formula	symmetry	system	theory	remark	result
Fe1 Se5 U2	C2/c, monoclinic	-	DFT (r2SCAN)	-	cohesive energy 4.79 eV per atom; theoretical density 8.18 g cm⁻³; E_form (SOC) -1.257 eV per atom
Au1 O6 Sb1 W1	C2/c, monoclinic	-	r²SCAN+U	-	average volume per atom 13.9 Å3/atom
Ge1 S3 Sc6 Si2	C2/m, monoclinic	-	DFT (r2SCAN)	-	unscreened Drude plasma energy 2.96 eV; minimum unscreened plasma energy over polarizations 2.49 eV; ħω of the lowest plasmon 17.70 eV; fraction of incident sunlight absorbed by an opaque specimen 54 %; T_vis of a 10 nm film 34 %; width of the energy range where the principal components of Re ε differ in sign 0.00 eV
Al3 Cu1 Ti1	P3m1, trigonal	-	DFT (PBEsol)	-	ρ_0λ within the basal plane 17.19 10⁻¹⁶ Ω m²; c-axis resistivity–mean free path product 6.942 10⁻¹⁶ Ω m²; Poisson's ratio from the Hill-averaged bulk and shear moduli 0.290; polycrystalline longitudinal sound velocity 6.527 km s⁻¹; v_t (polycrystal) 3.552 km s⁻¹; elastic-constant Debye temperature T_D 466.1 K
Al1 S6 Sb2 Sc1	R3m, rhombohedral	-	HSE06+D3(BJ)	-	calculated energy band gap 1.30 eV
Pd4Ge3Si	Pm	-	DFT (r2SCAN)	-	shortest Pd–Si bond length 2.42 Å; shortest Pd–Ge bond length 2.49 Å
Ti2Sn3O10	Cmm2	-	hybrid DFT (HSE06)	-	calculated direct gap E_g^dir 3.59 eV
rhombohedral RbSmS₂(0001) grown on cubic SrS(100)	-	-	r²SCAN+rVV10 with HSE06 band edges	4f levels left out	E_v(RbSmS₂) - E_v(SrS) 2.64 eV; E_c(RbSmS₂) - E_c(SrS) 2.31 eV
Ag6 Ba1 Bi2	P4/mmm, tetragonal	-	r²SCAN+rVV10	-	electric field gradient V_zz at Ba 1.52 ×10²¹ V/m²; EFG asymmetry parameter η at the Ba site 0.00; size of the Ba NMR quadrupolar coupling C_Q 8.70 MHz; highest Ba NQR frequency 4.35 MHz; electric field gradient V_zz at Bi 54.5 ×10²¹ V/m²; EFG asymmetry parameter η at the Bi site 0.00
Pt2 Te3	R-3m, rhombohedral	-	r²SCAN+rVV10	without LO-TO splitting	highest phonon wavenumber at q = 0 (without LO–TO splitting) 179 cm^-1
Au1 O2 Rb5 Te1	P4/mmm, tetragonal	same cell size and shape as Rb₅AgO₂Te	hybrid DFT (HSE06)	-	lowest q = 0 optical phonon frequency ν_opt (minus sign if imaginary) 43.38 cm^-1
amorphous Al₂₁.₉Hf₉.₅Si₈.₄O₄₃.₄N₁₆.₉	-	-	r²SCAN+rVV10	a learned potential made the glass	vibrational specific heat (harmonic, T = 500 K) 0.601 J/(g K); vibrational specific heat (harmonic, T = 600 K) 0.633 J/(g K)
ordered Ga₀.₇₅Al₀.₂₅P₀.₂₅As₀.₇₅	R3m, rhombohedral	(11-20) biaxial strain, ε = -1.2%	PET-OMAD-S (machine-learned potential)	without LO-TO splitting	highest phonon wavenumber at q = 0 (without LO–TO splitting) 376 cm^-1
HoScO3	Pnma	at 300 K	DFT (r2SCAN)	-	intragrain lattice thermal conductivity along a for a grain size of 100 nm 2.0 W/(m·K); phonon thermal conductivity in the b direction inside one 100 nm grain 2.2 W/(m·K); c-axis lattice thermal conductivity of a single 100 nm grain 2.1 W/(m·K)
Ba1 O6 Pa2	P-3m1, trigonal	-	r²SCAN+SOC	-	spin splitting ΔE_VB 0.00 meV; spin-splitting parameter α of the valence band 0.00 eV Å; spin-splitting energy ΔE (CB) 0.00 meV; spin-splitting coefficient α_CB 0.00 eV Å
Ag4 Hf1 Sc1	P4/mmm, tetragonal	-	DFT (r2SCAN)	-	modulus of the Hf atomic spin moment with SO coupling 0.18 Bohr magnetons
Al11 Ca1 Pt1	C2/m, monoclinic	-	DFT (r2SCAN)	-	unscreened Drude plasma energy 6.17 eV; minimum unscreened plasma energy over polarizations 5.07 eV; ħω of the lowest plasmon 15.63 eV; plasmonic quality factor −ε_1/ε_2 at 633 nm 0.85; fraction of incident sunlight absorbed by an opaque specimen 21 %; T_vis of a 10 nm film 12 %
LN-type ZnSnO₃	-	substitutional N on the O site (NO)	r²SCAN with HSE06 band edges	-	unpaired electron number in the q = +1 state 2; unpaired electron number in the q = 0 state 1; unpaired electron number in the q = -1 state 0.00
As2 O8 Pd3	P-1, triclinic	temperature: 300 K	DFT (r2SCAN)	-	frequency below which phonons contribute 50% of κ_L 50 cm^-1; frequency below which phonons contribute 90% of κ_L 133 cm^-1
Ba1 K1 O7 Si2 Y1	P2₁/c, monoclinic	substitutional Al on the Si site (AlSi), site multiplicity 4, Wyckoff letter e, coordinates 0.33 0.73 0.38	r²SCAN with HSE06 band edges	-	emission linewidth at room temperature for electron capture by the 0 charge state 0.59 eV
As1 B2 P1	P-4m2, tetragonal	-	optB86b-vdW	-	average volume per atom 12.8 Å3/atom
Al1 Cu1 Ir1 Mg3 Y3	P-6, hexagonal	-	PBEsol+SOC	-	temperature coefficient of resistivity at room temperature 0.35 % per K; ρ(77 K) 12 μΩ cm; 8 nm wire resistivity at room temperature along the best of three axes 48 μΩ cm; current-weighted MFP at room temperature 3.9 nm; Drude lifetime τ_D at room temperature 7.8 fs; Wiedemann–Franz estimate of κ_e at room temperature 11 W/(m·K)
In1 N1 Zr3	Cmcm, orthorhombic	neutral Zr vacancy (VZr) (15-fold site), 30-atom supercell	DFT (PBEsol)	-	density of states within about 0.4 eV of the Fermi energy 0.661 states/eV per atom
La1 Rh1 Se3	Pnma, orthorhombic	-	DFT (r2SCAN)	-	electric field gradient V_zz at La 3.26 ×10²¹ V/m²; EFG asymmetry parameter η at the La site 0.85; size of the La NMR quadrupolar coupling C_Q 16.2 MHz; highest La NQR frequency 3.21 MHz; electric field gradient V_zz at Rh -2.92 ×10²¹ V/m²; EFG asymmetry parameter η at the Rh site 0.34